Simulation summary

According to hybrid DFT (HSE06), HfOSe (space group P4/nmm) (-2.25% biaxial strain in the (110) plane) has a lattice strain perpendicular to the (110) planes of 1.484 %.